Simulation summary

compound & space group & theory & result \\
\hline
Co$_{2}$Ni$_{9}$Pd & #123 & r²SCAN & energy above the hull (EAH) 29 meV atom⁻¹; crystal binding energy relative to isolated atoms 4.60 eV/atom; D(E$_{F}$) 1.08 per eV per atom; unrenormalized Sommerfeld coefficient γ$_{0}$ 30.6 mJ/(mol K²); density 9.47 g/cc \\
CeRh$_{6}$Ge$_{4}$ & #187 & r²SCAN & energy above the hull (EAH) 0.0 meV atom⁻¹; crystal binding energy relative to isolated atoms 5.52 eV/atom; D(E$_{F}$) 0.57 per eV per atom; unrenormalized Sommerfeld coefficient γ$_{0}$ 14.9 mJ/(mol K²); density 10.15 g/cc \\
BaRh3As2 & C2/m & r²SCAN & energy above the hull (EAH) 35 meV atom⁻¹; crystal binding energy relative to isolated atoms 4.76 eV/atom; D(E$_{F}$) 0.58 per eV per atom; unrenormalized Sommerfeld coefficient γ$_{0}$ 8.16 mJ/(mol K²); density 8.30 g/cc \\
Ru$_{3}$Al$_{2}$Si & #65 & r²SCAN & energy above the hull (EAH) 0.0 meV atom⁻¹; crystal binding energy relative to isolated atoms 5.88 eV/atom; D(E$_{F}$) 0.58 per eV per atom; unrenormalized Sommerfeld coefficient γ$_{0}$ 8.16 mJ/(mol K²); density 8.28 g/cc \\
Ag$_{4}$Zn$_{6}$F$_{19}$ & #5 & r²SCAN & energy above the hull (EAH) 87 meV atom⁻¹; crystal binding energy relative to isolated atoms 3.29 eV/atom; D(E$_{F}$) 0.27 per eV per atom; unrenormalized Sommerfeld coefficient γ$_{0}$ 18.3 mJ/(mol K²); density 5.08 g/cc \\
AuNb$_2$N & Cmcm & r²SCAN & energy above the hull (EAH) 59 meV atom⁻¹; crystal binding energy relative to isolated atoms 6.00 eV/atom; D(E$_{F}$) 0.49 per eV per atom; unrenormalized Sommerfeld coefficient γ$_{0}$ 4.64 mJ/(mol K²); density 11.51 g/cc; heat of formation with spin-orbit effects included -0.753 eV/atom \\
Ag$_{2}$Zn$_{2}$Al$_{3}$ & #14 & r²SCAN & energy above the hull (EAH) 105 meV atom⁻¹; crystal binding energy relative to isolated atoms 2.71 eV/atom; D(E$_{F}$) 0.30 per eV per atom; unrenormalized Sommerfeld coefficient γ$_{0}$ 4.97 mJ/(mol K²); density 6.04 g/cc \\
Tl2TeSe3 & C2/c & r²SCAN+rVV10 & energy above the hull (EAH) 40 meV atom⁻¹; crystal binding energy relative to isolated atoms 2.79 eV/atom; D(E$_{F}$) 0.03 per eV per atom; unrenormalized Sommerfeld coefficient γ$_{0}$ 0.42 mJ/(mol K²); density 7.24 g/cc; heat of formation with spin-orbit effects included -0.194 eV/atom \\